Computed values

K₂TlPu₃O₁₂ (R-3m) was studied in r2SCAN+U, where its absolute local spin moment on Pu including SOC equals 1.00 μB and its spin contribution to the total magnetic moment with SOC equals 0.97 μB per formula unit.
Within r²SCAN, CuV2Te2O10 (P-1) is found to have an absolute local spin moment on Cu including SOC of 0.67 μB.
Within r2SCAN+U, MgTiSn(PO₄)₃ (R3c) is found to have an absolute local spin moment on Ti including SOC of 0.71 μB and a spin contribution to the total magnetic moment with SOC of 1.00 μB per formula unit.
Within r²SCAN, Ni₃Pt₄Zn (I4/mmm) is found to have an absolute local spin moment on Pt including SOC of 0.27 μB and a spin contribution to the total magnetic moment with SOC of 3.62 μB per formula unit.
Within r2SCAN+U, Sr₄CoHfO₈ (Cmmm) is found to have an absolute local spin moment on Co including SOC of 1.00 μB.
Within r2SCAN+rVV10, BaEuHgTe₃ (Cmcm) is found to have an absolute local spin moment on Eu including SOC of 6.83 μB.
VIrPt2 (Ama2) was studied in r²SCAN, where its absolute local spin moment on V including SOC equals 0.81 μB.
Within r²SCAN, FeTh₈S₁₇ (C2/m) is found to have an absolute local spin moment on Fe including SOC of 3.40 μB.
TlCeHgTe3 (Cmcm) was studied in r2SCAN+rVV10, where its absolute local spin moment on Ce including SOC equals 1.04 μB.
BaCoPuO₆ (P-31c) was studied in r2SCAN+U, where its absolute local spin moment on Pu including SOC equals 1.09 μB and its spin contribution to the total magnetic moment with SOC equals 0.96 μB per formula unit.
Within r2SCAN+U+rVV10, Tl₄VBr₇ (C2/m) is found to have an absolute local spin moment on V including SOC of 1.87 μB.
Ba2FeIr3O12 (R-3m) was studied in r²SCAN, where its absolute local spin moment on Fe including SOC equals 2.43 μB and its absolute local spin moment on Ir including SOC equals 0.45 μB.
Within r2SCAN+U, PuNbO₄ (C2/c) is found to have an absolute local spin moment on Pu including SOC of 4.28 μB.
Within r2SCAN+rVV10, Rb₂MnSnTe₄ (Fddd) is found to have an absolute local spin moment on Mn including SOC of 4.37 μB.
Cs₂YPuSe₄ (P2/m) was studied in r2SCAN+rVV10, where its absolute local spin moment on Pu including SOC equals 4.64 μB and its spin contribution to the total magnetic moment with SOC equals 4.85 μB per formula unit.
Tl3Sc3US8 (R-3m) was studied in r2SCAN+rVV10, where its absolute local spin moment on U including SOC equals 1.71 μB.